1. Pb2MgSSe2 (I4mm): PBEsol cell volume V (Z = 2) 301.7 Å³, volume per atom 25.14 Å³
2. hafnium tungsten niobium carbide HfW4NbC6 (P3m1): optB88-vdW unit cell volume (Z = 1) 132.7 Å³
3. zinc cadmium mercury arsenide Zn2CdHgAs8 (C222): PET-OMAD-S (machine-learned potential) unit-cell volume 548.7 Å³, number of formula units Z 2
4. SrCuF6 (R-3m): SevenNet-0 (machine-learned potential) cell volume (hexagonal axes) 302.8 Å³, number of atoms in the cell 24
5. Fe9F31 (R3): r2SCAN+U conventional cell volume (hexagonal axes, 120 atoms) 1596 Å³
6. intermetallic Mn6Rh5Pd (Cmmm): MACE-MPA-0 (machine-learned potential) unit cell volume (24 atoms) 344.6 Å³
7. SrPbCuO2F2 (Cmcm): r2SCAN cell volume V 412.6 Å³, number of atoms in the cell 28, volume per atom 14.73 Å³
8. CaAlAtO6 (P-31c): r2SCAN conventional cell volume (Z = 2) 232.0 Å³, volume per atom 12.89 Å³